Computed values

formula  symmetry  functional  energy above hull (E_hull) [meV/atom]  cohesive energy (E_coh) [eV per atom]  calculated density [g/cc]
triclinic C30H44N2O4  #2  r²SCAN+rVV10  132  4.62  1.28
orthorhombic Mg2InNbN4  #31  DFT (r2SCAN)  34  4.85  4.73